Compound, Space group, Case, Theory, Remark, Result, experimental value
Tl6SeI4, P4/mnc, -, SCAN, -, calculated least direct gap 1.78 eV, "band gap = 1.86 eV (tetragonal, direct)"
tetragonal Mg5Ti3, I4/mmm, -, MS2, -, formation energy 0.2 eV per atom, -
triclinic C4H6Ag2F6O7S2, P-1, -, r2SCAN+rVV10, -, electron mass within layers 0.93 m_e; electron density of states mass 2.2 m_e; effective density of conduction states at 300 K 8.2e+19 per cm³; distance to the next conduction band 0.66 eV; hole mass 11 m_e; hole mass within layers 7.3 m_e, -
Dy2Te4O11, C2/c, -, r²SCAN, -, mean electron effective mass 2.30 electron masses, -
rhombohedral Ti2B, R3m, -, r²SCAN, -, "density of states within about 0.2 eV of the Fermi level 0.670 states/eV per atom; Drude plasma energy (mean over directions) 3.083 eV; Drude plasma energy (in the basal plane) 3.593 eV; Drude plasma energy (along c) 1.643 eV; resistivity times mean free path, ρλ (mean over directions) 15.02 10⁻¹⁶ Ω m²; resistivity times mean free path, ρλ (in the basal plane) 11.35 10⁻¹⁶ Ω m²", -
triclinic SrP2Se6, P-1, -, r²SCAN, -, volume 28 Å³ per atom, -
BiOCl monolayer/Ta2Se interface, -, -, r2SCAN+rVV10 with HSE06 band edges, "this method failed a lab check: a barrier's change between two contacts, against spectra", hole barrier 3.798 eV, -
glassy N40Si60 (ρ = 2.467 g/cm³), -, -, r2SCAN+rVV10, a learned potential made the glass, harmonic heat capacity (100 K) 0.216 J/(g K); harmonic heat capacity (150 K) 0.381 J/(g K); harmonic heat capacity (200 K) 0.520 J/(g K); harmonic heat capacity (250 K) 0.633 J/(g K); harmonic heat capacity (300 K) 0.722 J/(g K); harmonic heat capacity (400 K) 0.846 J/(g K), -
orthorhombic LaWMoSi2C, Pmmm, -, r²SCAN, -, states at the Fermi level per eV per atom of its element (La 5d) 0.28; states at the Fermi level per eV per atom of its element (La 4f) 0.11; states at the Fermi level per eV per atom of its element (W 5d) 0.64; states at the Fermi level per eV per atom of its element (Mo 4d) 0.72; states at the Fermi level per eV per atom of its element (Si 3p) 0.18; states at the Fermi level per eV per atom of its element (C 2p) 0.16, -
monoclinic K2CeU2S6, C2/m, -, r2SCAN+rVV10, -, plasma frequency 0.31 eV; rms Fermi velocity 0.86 ×10⁵ m/s; resistivity times mean free path 508 ×10⁻¹⁶ Ω m²; lowest plasma frequency 0.04 eV; highest plasma frequency 0.43 eV; resistivity times mean free path along best axis 264 ×10⁻¹⁶ Ω m², -
cubic Rb2KLuBr6, Fm-3m, -, r2SCAN+rVV10, -, nearest neighbours (Lu–Br) 2.71 Å; nearest neighbours (K–Br) 3.03 Å; nearest neighbours (Rb–Br) 4.06 Å, -
tetragonal Y2BiN2, I4/mmm, -, HSE06, without LO-TO splitting, highest zone-center phonon frequency 564 cm⁻¹, -
monoclinic CdSnZnO3, P21/m, "gallium-on-zinc substitution, 1 in every 4 substituted", LDA, doubtful: it includes the strain energy of another functional's geometry, substitution energy -0.5 eV, -
Ba2La3Cu2CmO10, Amm2, -, r2SCAN+U, -, volume 15 Å³ per atom, -
monoclinic La2O2(O2), C2/m, interstitial hydrogen atom, HSE06, -, transition level above valence band (+1/-1) 1.75 eV; transition level below conduction band (+1/-1) 3.53 eV, -
rhombohedral AgTi3S6, R-3, -, r²SCAN, -, formation energy -1.4 eV per atom, -